Calculated properties

La2Ag2SiSn in P3m1, (11-20) surface, 7.0 Å film | r2SCAN (remark: doubtful: it includes the strain energy of another functional's geometry) | surface energy σ: 1.12 J/m²
hexagonal Pr3WO9B in P6_3, hexagonal | r2SCAN | G-modulus: 58.2 GPa | modulus of elasticity: 152 GPa | Poisson ratio (ν): 0.30 | density ρ: 6.80 g/cm³ | K: 130 GPa | universal anisotropy: 0.02
trigonal W2MoSe3Te3 in P3m1, trigonal | PET-OMat-S (machine-learned potential) (remark: doubtful: it includes the strain energy of another functional's geometry) | E_form: -0.14 eV/atom
PmUSn3 in Pmma | r2SCAN (remark: 4f moments left out) | largest local moment: 2.55 Bohr magnetons | magnetization: 0.00 T | absolute spin polarisation at the Fermi level: 0.00 % | energy of the lowest non-ferromagnetic order relative to the ferromagnetic state: -49 meV per magnetic atom
LuAgSe2 in P212121 | HSE06 | mean atomic volume: 24.3 Å^3/atom
trigonal Al2Hg2ScBa in P-3m1, trigonal | BEEF-vdW | bulk modulus: 49 GPa
CrRuBr6 in C2/m | HSE06 | net magnetization: 0.62 μB per atom
Ga4Al4TeSe7 in P3m1 | PET-MAD-S 1.6+D3(BJ) (machine-learned potential) | mean atomic volume: 25.2 Å^3/atom